Simulation summary

Q: What does r²SCAN+U give for SrLa2Cu2O6 (I4/mmm)?
A: The O 2p orbital occupancy per atom is 5.0 and the centre of gravity of the occupied O 2p states with respect to the top of the valence band is -2.34 eV.